Computed values

crystal  space group  functional  result
tetragonal Sr5Ge2Si  I4/mcm  r2SCAN  wavelength of the dip in reflectivity 720 nm; minimum reflectance of the dip 36 %
orthorhombic Al3Ir2NiHf2Sc  Amm2  r2SCAN  N(EF) with SOC 0.53 per eV per atom; cohesive energy with SOC 5.81 eV atom⁻¹
tetragonal Ni5PTe2  I4/mmm  PBEsol+DMFT  largest local d moment surviving at long times in the paramagnet 0.075 μ_B; largest instantaneous d-electron local moment 0.993 μ_B; quasiparticle mass enhancement factor m*/mb 1.333
monoclinic BeFr2Se2  C2/m  r2SCAN+rVV10  distance between the nearest beryllium and selenium atoms 2.09 Å; distance between the nearest francium and selenium atoms 3.48 Å